Computed values

crystal	symmetry	method	calculated band gap [eV]
monoclinic SrRuF5	C2/c, No. 15	HSE06	2.67
ZrTiAu2Al2	C2/m	LDA	0.00